Calculations on the copper–carbon complex (Cuᵢ–C(O)) in alpha-alumina in #167 with PBE0 (remark: C_O–Cu_i(+7) may not be converged; the host may rearrange around C_O–Cu_i(+7); C_O(+4) may not be converged; a level of C_O–Cu_i may be missing) yield an E_b (C(O)•••• + Cuᵢ••• -> (C(O)–Cuᵢ)•••••••, energy cost of separating the pair) of -1.77 eV.
Calculations on Ti4V2In3C3 in C2/c with r2SCAN meta-GGA yield a Ti 3d PDOS at E_F (states/eV/Ti atom) of 0.67, a V 3d PDOS at E_F (states/eV/V atom) of 1.13, an In 5s PDOS at E_F (states/eV/In atom) of 0.014, an In 5p PDOS at E_F (states/eV/In atom) of 0.10 and a C 2p PDOS at E_F (states/eV/C atom) of 0.030.
Calculations on Nb₂FeCoIr₂Zn₂ in #115 with r2SCAN meta-GGA yield an EFG tensor eigenvalue V_zz for Nb of -0.59 ×10²¹ V/m², an asymmetry parameter η of the Nb EFG tensor of 0.72, a Nb quadrupolar coupling constant C_Q (absolute value) of 4.55 MHz, a highest zero-field quadrupole resonance frequency of the Nb nuclei of 0.725 MHz and an EFG tensor eigenvalue V_zz for Fe of -0.97 ×10²¹ V/m².
With r2SCAN meta-GGA, we obtain for B migration by the vacancy mechanism in SiC in F-43m (3C, on C's site, paired with a vacancy of C, charge +1) a migration energy (E_m) for three-dimensional transport of 5.63 eV and an energy at the top of the highest solute-atom jump of 4.07 eV.
With r2SCAN meta-GGA, we obtain for Sc₆Fe₂Co in #71 a μ_0M_s of 0.23 T and a spin polarization at the Fermi level of 16 %.
With DFT (PBEsol), we obtain for the (105) facet of BaRh₂Ge₂ in #139 an E_surf of 1.08 J/m².
With DFT (PBEsol), we obtain for TiNiGe in #187 a lowest zone-centre optic mode frequency (negative when imaginary) of 117.0 cm-1.
Calculations on thorium selenite in #14 with r2SCAN meta-GGA yield a calculated lowest direct bandgap of 4.60 eV and a calculated energy gap including spin-orbit interaction of 4.51 eV.
Calculations on NaMgSb in #129 with r2SCAN+rVV10 yield a mean force-constant self-term for Na of 20 N/m, a mean force-constant self-term for Mg of 75 N/m and a mean force-constant self-term for Sb of 85 N/m.
With r2SCAN meta-GGA, we obtain for NiRh₄Al₃ in #123 a magnetic moment of 0.22 Bohr magnetons per atom.
With r2SCAN meta-GGA, we obtain for Cu₂HgGeTeS₃ in #8 a B_0 of 67 GPa.
With r2SCAN meta-GGA, we obtain for Ca₂InGaF₈ in #10 a volume per atom of 15.4 Å^3/atom.